Rh5Ga6 (space group Immm, orthorhombic) was studied in r2SCAN meta-GGA, where its plasma frequency equals 4.3 eV, its RMS Fermi speed equals 0.59 ×10⁶ m/s, its density of states at the Fermi level for both spins equals 0.29 per eV per atom, its λ equals 0.31, its electron-phonon coupling parameter for transport equals 0.30 and its phonon energy ħω where cumulative λ_tr(ω) reaches λ_tr/2 equals 14 meV.